Computed values

Calculations on a 2D form of 2H-tungsten disulfide (4 layers) with r2SCAN+D3(BJ) yield a cleavage energy of 0.49 J m⁻².